Calculated properties

With r²SCAN, we obtain for HfGe2 deposited on 4H-SiC (000-1) an interfacial energy γ of 1.41 J m-2.